Calculated properties

La₂AsSe (#141) by r2SCAN+rVV10 => bulk modulus 74 GPa
ScCo₂CSi (#42) by BLYP => mean atomic volume 12 Å³/atom
Mg₆PtAg₂ (#164) by r²SCAN => hyperbolic bandwidth 0.00 eV, average interband dielectric loss factor ε″ over the 800–2500 nm band 31
CsGdBeTe₃ (#63) by HSE => theoretical Eg (direct) 2.09 eV, theoretical Eg (with SOC) 1.78 eV